At the r2SCAN+rVV10 with HSE06 band edges level, the Pt(100) [Fm-3m]/BaSiO3(001) [P212121] contact (remark: this method failed a lab check: a barrier's change between two metals on one substrate) shows an n-type SBH of 3.31 eV and a p-type SBH of 3.15 eV. According to r2SCAN+rVV10 with HSE06 band edges, the Pd(100)–single-layer HfSe2 interface (remark: this method failed a lab check: a barrier's change between two contacts, against spectra) has an n-type SBH of 0.373 eV and a p-type SBH of 0.763 eV.